{"formula": "VCu2RbS4", "sg": "Ama2", "case": "Mn(Cu) center, site multiplicity 4, Wyckoff letter b, coordinates 0.25, 0.4, 0.25", "xc": "r2SCAN with HSE06 band edges", "E(+/0) - E_VBM [eV]": 0.75, "E_CBM - E(+/0) [eV]": 1.39, "E(0/−) - E_VBM [eV]": 1.41, "E_CBM - E(0/−) [eV]": 0.74}